We ran PBE0 on scheelite-type lutetium lithium fluoride and found that its computed band gap is 10.7 eV. In the lab, it shows a band gap of 10.4 eV (scheelite, single crystal).

When the (101) surface plane of ordered Ba$_{2}$GeTe$_{2.5}$Se$_{1.5}$ in P1, triclinic is calculated with r2SCAN+rVV10, the surface energy is 0.4 J/m².

When ZrSnSi$_{2}$O$_{7}$ in C2, monoclinic is calculated with r²SCAN, the elastic constant (C44) is 75.8 GPa, the elastic constant (C55) is 87.0 GPa, the elastic constant (C66) is 50.2 GPa, the elastic constant (C15) is -9.2 GPa, the elastic constant (C25) is 27.1 GPa and the elastic constant (C35) is 14.6 GPa.

When TaNiPdPt in I$\bar{4}$m2, tetragonal is calculated with r²SCAN, the mean Bader charge (Ta) is 1.63 e, the mean Bader charge (Ni) is -0.14 e, the mean Bader charge (Pd) is -0.50 e and the mean Bader charge (Pt) is -1.00 e.